Calculated properties

epsilon-diiron nitride, cobalt dissolved at low concentration | r²SCAN (remark: it replaces Fe) | ΔH_sol at saturation 0.59 eV | solute misfit volume -0.7 Å³ per solute atom | magnetic moment of the solute atom -1.1 μ_B
InBiS3 (Pnma), V(In) center | HSE (remark: further charges may be stable) | trap level Et − Ev (+/3+) 0.77 eV | trap depth Ec − Et (+/3+) 1.40 eV | trap level Et − Ev (3−/+) 1.42 eV | trap depth Ec − Et (3−/+) 0.76 eV
AuAs3 (Pmm2) | r²SCAN | bandgap calculated with spin–orbit coupling (SOC) 0.00 eV
Au3FeSc4 (P4/mmm) | r²SCAN | wavelength of the dip in reflectivity 490 nm | reflectivity at the dip wavelength 32 %
In5Ir6Mn (Cmmm) | r²SCAN | DOS at EF 0.19 per eV per atom
ordered Ga0.4Al0.6P0.6As0.4 (R3m) | HSE03+SOC | computed Eg^dir 1.940 eV
Ba3SiBr2 (Immm) | r²SCAN+rVV10 | imaginary part of the dielectric constant due to interband transitions at 0.5 eV 7.1 | imaginary part of the dielectric constant due to interband transitions at 0.75 eV 6.3 | imaginary part of the dielectric constant due to interband transitions at 1 eV 6.2 | imaginary part of the dielectric constant due to interband transitions at 1.25 eV 5.9 | imaginary part of the dielectric constant due to interband transitions at 1.5 eV 6.4 | imaginary part of the dielectric constant due to interband transitions at 2 eV 4.5
Sn3Pb4Ce3 (Cmmm) | r²SCAN | mean Ce Bader volume 23.4 Å^3 | mean Pb Bader volume 30.7 Å^3 | mean Sn Bader volume 32.3 Å^3